Calculated properties

- PdNi₇Se₈ (P-3m1): vdW-DF-cx DOS within ~0.4 eV of E_F 0.726 states/eV per atom
- ZrNbAl4 (P6/mmm): SCAN DOS within ~0.4 eV of E_F 0.712 states/eV per atom
- NiNa₂H₄ (I4/mmm): DFT (r2SCAN) DOS within ~0.4 eV of E_F 0.149 states/eV per atom
- V6CN5 (Amm2): r2SCAN+SOC DOS within ~0.4 eV of E_F 0.185 states/eV per atom
- Ga₂Ru₈TaZr₅ (P2/m): DFT (r2SCAN) DOS within ~0.4 eV of E_F 0.272 states/eV per atom, mixing enthalpy with respect to R-3m Zr₃Ru₄Ga and R-3m Ta₃Ru₄Ga -34.88 meV per atom
- Al₂PdPtCa (P4/nmm), neutral missing aluminum atom (5-fold site), 30 atoms/cell: r2SCAN+SOC DOS within ~0.4 eV of E_F 0.417 states/eV per atom
- HfZr2PtAu2Al3 (Amm2), Ag substituting for Au, 25% Ag: r2SCAN+SOC DOS within ~0.4 eV of E_F 0.387 states/eV per atom
- Mo₃TiS₄Te₄ (P3m1), uniaxial strain ∥ [11-20]: -0.5%: OFR2 DOS within ~0.4 eV of E_F 0.345 states/eV per atom
- Pd₆BBi₂ (Fm-3m): DFT (PBEsol) DOS within ~0.4 eV of E_F 0.636 states/eV per atom
- La3Cu8Zn (P3m1), neutral Zn-on-Cu antisite (next to 6 Cu, 5 La and 1 Zn), 36-atom cell: hybrid DFT (HSE06) DOS within ~0.4 eV of E_F 0.449 states/eV per atom
- CrFe8Ge3 (C2), close pair: DFT (PBEsol) DOS within ~0.4 eV of E_F 0.960 states/eV per atom, spin polarisation of the electronic states near the Fermi level -9.68 %, net spin magnetic moment per cell 32.56 μ_B, largest atomic spin magnetic moment 2.132 μ_B, energy change ΔE on forming the pair from isolated defects -0.047 eV
- Al₂CrMnV₄ (P-4m2), 1:1 superlattice: SCAN DOS within ~0.4 eV of E_F 1.072 states/eV per atom
- GaIr (Pnma), cell parameters taken from IrSi: DFT (PBEsol) DOS within ~0.4 eV of E_F 0.603 states/eV per atom
- HfVMn4 (F-43m): DFT (PBEsol) DOS within ~0.4 eV of E_F 1.431 states/eV per atom, spin polarisation of the electronic states near the Fermi level 7.57 %, largest atomic spin magnetic moment 0.560 μ_B
- W₃Ta₄ (R-3m), zirconium atom occupying a tantalum lattice site (next to 4 Ta and 4 W), 1 of 16 replaced: DFT-LDA DOS within ~0.4 eV of E_F 0.895 states/eV per atom